DFT results

Crystal & Space group & System & Functional & Remark & Result \\
\hline
amorphous HfO2 & - & Tl on Hf's site & HSE06 & this method missed its lab check; a learned potential made the glass & SD of vertical charge transition level from E$_{VBM}$ across defect sites (q: -1 → -2) 0.23 eV; SD of vertical charge transition level from E$_{VBM}$ across defect sites (q: -2 → -1) 0.60 eV; SD of vertical charge transition level from E$_{VBM}$ across defect sites (q: -2 → -3) 0.55 eV; SD of vertical charge transition level from E$_{VBM}$ across defect sites (q: -3 → -2) 0.57 eV \\
CrCo$_2$ & Cmcm, #63 & +2% (001) biaxial strain, out-of-plane dimension fixed & optB86b-vdW & - & DOS within ~0.2 eV of E$_F$ 1.203 states/eV per atom \\